First-principles data

rev-vdW-DF2 run on tetragonal BaPd2P2 (space group P4/mmm) finished: cell volume = 104.1 Å³, number of atoms in the cell = 5, volume per atom = 20.82 Å³
r2SCAN meta-GGA run on rhombohedral Cu4BiP10 (space group R3m) finished: unit-cell volume (hexagonal axes) = 827.1 Å³, number of atoms in the cell = 45